Task: estimate the r2SCAN+rVV10 result for C2H8Hg3NSb3Se8 [Aem2].
Answer: energy above the ground-state hull 26 meV/atom, cohesive energy per atom 3.09 eV/atom, calculated density 5.41 g/cm3 and formation energy with SOC -0.249 eV/atom

Q: What does r²SCAN give for Mg14NbSb [Amm2]?
A: The net magnetization is 0.00 μB/atom.

Q: What does r²SCAN give for Sr4O(SeO3)Se2 [Pm]?
A: The highest linear electro-optical (Pockels) coefficient is 2.90 pm/V, the largest EO figure of merit n³r is 24.8 pm/V and the largest electro-optic n³r normalised to the permittivity along the field is 2.14 pm/V.

Task: estimate the HSE result for Ag2Pd(NO2)4(010) surface [P21/c] (outermost layer Ag, subsurface O (out of NO2), O, NO (out of NO2), N, O and Pd, from the bulk band edges).
Answer: E_vac − E_CBM 2.36 eV

Task: estimate the HSE result for SmTiO3Cl [C2/m] (remark: 4f levels left out).
Answer: computed min. direct gap 5.00 eV and computed band gap with SOC 4.97 eV

Task: estimate the r2SCAN+rVV10 result for C10H10Cl10Cu3N2 [P-1].
Answer: first-neighbor distance r(N–H) 1.03 Å, first-neighbor distance r(H–C) 1.08 Å, first-neighbor distance r(C–C) 1.37 Å, first-neighbor distance r(C–Cl) 1.71 Å and first-neighbor distance r(Cu–Cl) 2.24 Å

Q: What does r²SCAN give for TiPd3In [C2/c]?
A: The imaginary dielectric function ε2 (interband only) at 0.5 eV is 71, the imaginary dielectric function ε2 (interband only) at 0.75 eV is 55, the imaginary dielectric function ε2 (interband only) at 1 eV is 34, the imaginary dielectric function ε2 (interband only) at 1.25 eV is 29, the imaginary dielectric function ε2 (interband only) at 1.5 eV is 28 and the imaginary dielectric function ε2 (interband only) at 2 eV is 22.

Q: What does HSE give for BeHg2Zn2Se5 [I-4m2] (uniaxial strain ε = -2.4% along [100])?
A: The computed minimum direct energy gap is 1.260 eV, the strain-induced change in total energy is 3.077 meV/atom and the uniaxial stress (+ tensile, − compressive) is -1.714 GPa.